Calculated properties

crystal	space group	functional	p-type doping limit above the G0W0 VBM [eV]	depth of the n-type pinning level below the G₀W₀ quasiparticle CBM [eV]
pyrochlore Y2Ge2O7	Fd-3m	r2SCAN for the defects, against the other code's G0W0 band edges	1.83	0.86